Computed values

- Lu2GeSe (R-3m): DFT (PBEsol) bulk modulus K 74 GPa
- Ga4NAs2Sb (I-42m): PET-OMat-S (machine-learned potential) bulk modulus K 71 GPa
- Mg1 Rh1 Sb1 (No. 216): r2SCAN meta-GGA bulk modulus K 107 GPa
- TaWNiCu (Pmmm): PET-OMat-S (machine-learned potential) bulk modulus K 204 GPa
- β-NdIr$_{2}$Si$_{2}$: r2SCAN meta-GGA bulk modulus K 186 GPa
- Ti4Co5Ga (P4/mmm): r2SCAN meta-GGA bulk modulus K 164 GPa
- Au1 Mg1 Y2 (No. 123): r2SCAN meta-GGA bulk modulus K 60 GPa
- Co7 Mn9 (No. 221): r2SCAN meta-GGA bulk modulus K 172 GPa
- Ir1 O8 Ru3 (No. 71): r2SCAN meta-GGA bulk modulus K 265 GPa
- AgAu7Ga2 (I4/mmm): r2SCAN meta-GGA bulk modulus K 121 GPa
- Ag1 Cd1 Cl3 (No. 12): DFT (PBEsol) bulk modulus K 26 GPa
- Ag1 O7 Se2 Ta1 (No. 63): r2SCAN+rVV10 bulk modulus K 53 GPa
- C$_{5}$H$_{12}$N$_{8}$O$_{8}$ (No. 82): r2SCAN+rVV10 bulk modulus K 20 GPa
- Cd4 S2 Se1 Te1 (No. 156): DFT (PBEsol) bulk modulus K 53 GPa
- Cr2 Mn1 V3 (No. 123): r2SCAN meta-GGA bulk modulus K 115 GPa
- B2 Cu3 Y1 (No. 191): DFT (PBEsol) bulk modulus K 164 GPa
- Nb3Fe8Al (P3m1): r2SCAN meta-GGA bulk modulus K 165 GPa
- Ag2 Al4 Ba3 (No. 12): r2SCAN meta-GGA bulk modulus K 36 GPa
- Pt1 Ta7 (No. 139): MACE-MPA-0 (machine-learned potential) bulk modulus K 242 GPa
- Zr5RuSb3 (P63/mcm): r2SCAN meta-GGA bulk modulus K 118 GPa
- Ca2 O5 Y2 (No. 166): r2SCAN+rVV10 bulk modulus K 132 GPa
- La1 Rh1 Si1 (No. 129): r2SCAN meta-GGA (remark: doubtful: it relaxed to a cell whose proportions differ from the given one's by over 8%) bulk modulus K 49 GPa
- F6 Y1 Zr1 (No. 225): DFT (PBEsol) bulk modulus K 84 GPa
- Al1 Mg2 (No. 189): r2SCAN meta-GGA bulk modulus K 51 GPa
- Ag1 Sr5 (No. 123): DFT (PBEsol) bulk modulus K 16 GPa
- Ga2 Se2 Te2 Zn1 (No. 5): r2SCAN+rVV10 bulk modulus K 42 GPa
- Cu1 Pt2 Zn1 (No. 65): r2SCAN meta-GGA bulk modulus K 207 GPa
- Mg1 Mn5 O24 P6 Ti1 (No. 1): r2SCAN+U bulk modulus K 99 GPa
- Ag5 Al3 (No. 12): r2SCAN meta-GGA bulk modulus K 106 GPa
- Al4 Pd1 Pt6 Y1 (No. 139): r2SCAN meta-GGA bulk modulus K 182 GPa
- Hf1 N2 Zn1 (No. 156): r2SCAN meta-GGA bulk modulus K 200 GPa
- Zr2RuRh5B (I4mm): r2SCAN meta-GGA bulk modulus K 241 GPa